Calculated properties

La2Au4ZnGa3 [P-4m2], Li_Ga center (5-fold site), 1 in 12 by PBEsol → electronic DOS in a window of about ±0.4 eV centered on the Fermi energy 0.582 states/eV per atom
Bi2CrO6 [Aea2] by r2SCAN → centre wavenumber of the strongest Raman band 888 cm⁻¹, percent area of the most intense Raman band 22, scattering efficiency of the strongest Raman line 2200 ×10⁻⁹ per cm per sr, total Raman scattering efficiency 9900 ×10⁻⁹ per cm per sr, average electronic dielectric constant 6.39
Fm-3m NiSi2(111) on Cmcm Zr3AlN(001) by r2SCAN+rVV10 → W_sep 2.88 J m⁻², shortest interatomic distance across the interface 2.43 Å, work function of NiSi2 minus that of Zr3AlN 0.825 eV
palladous nitrate [P2_1/c] by r2SCAN+rVV10 → energy above hull (E_hull) 0.0 meV atom⁻¹, cohesive energy of the solid 3.81 eV/atom, mass per unit volume 3.63 g/cm³
C35H30BrFN4O4 [P1] by r2SCAN with spin–orbit coupling → bandgap (r2SCAN, SOC included) 2.45 eV
Y2Ni12Si7 [P-6] by r2SCAN → shear modulus 68.9 GPa, Young's modulus (Y) 183 GPa, Poisson's ratio σ 0.33, mass per unit volume 6.78 g/cm³, bulk modulus of elasticity 178 GPa, universal anisotropy 0.25
Si7C [P-43m], p-type carriers by r2SCAN with spin–orbit coupling (remark: The undoped crystal's own electrons and holes change the coefficient by 10 μV/K or more up to 10²⁰ per cm³ at 300 K, up to 10²⁰ at 600 K and up to 10²⁰ at 900 K, and the second set's often at heavier doping and lower temperature too. Those values hang on the overlap, and on giving electrons and holes the same relaxation time. r2SCAN can close a real gap. HSE06 gives these bands a gap of 0.20 eV) → 900 K Seebeck coefficient when doped to 1e+18 carriers per cubic centimeter 54 μV K⁻¹, 900 K Seebeck coefficient when doped to 1e+19 carriers per cubic centimeter 60 μV K⁻¹, 900 K Seebeck coefficient when doped to 1e+20 carriers per cubic centimeter 102 μV K⁻¹, 900 K Seebeck coefficient when doped to 1e+21 carriers per cubic centimeter 110 μV K⁻¹
C11H9N3O [P-1] by r2SCAN+rVV10 → principal component of the electric field gradient at the oxygen site -15.5 ×10²¹ V/m², O-site field-gradient asymmetry parameter 0.19, absolute value of the nuclear quadrupole coupling constant of oxygen 9.59 MHz, highest-frequency O NQR line 2.86 MHz